Computed values

[DFT-r2SCAN] rhombohedral ScCl3 (R-3) (remark: doubtful: it includes the strain energy of another functional's geometry): E_f = -2.43 eV per atom [expt.: formation enthalpy -925 kJ/mol, or -2.4 eV/atom (298 K)]
[r2SCAN+rVV10] orthorhombic GaLiSb2 (Pca21): magnetic moment per atom = 0.00 μ_B/atom
[r2SCAN+rVV10] CsPrHgSe3 (Cmcm): E_f = -1.46 eV per atom
[DFT-r2SCAN] tetragonal Zn4AuLa5 (P4/mmm): bulk elastic modulus = 53 GPa